Crystal; Space group; Functional; Remark; Result
RhVS4; Cm; r2SCAN+rVV10; -; magnetic moment per formula unit 0.00 μB
Ta₄CoRu₇Al₄; P4̄3m, cubic; r²SCAN; another spin order may be lower; magnetic moment 1.01 μB/formula unit
HfCuSi; Pnma; r²SCAN; -; total spin moment 0.00 μB/formula unit
C₆H₄Cl₂CoN₂; Pnma, orthorhombic; r2SCAN+rVV10; -; magnetic moment 3.0 μB/formula unit